First-principles data

When UCuAs$_{2}$ in P4/nmm is calculated with DFT (r2SCAN), the volume is 19.2 Å³/atom.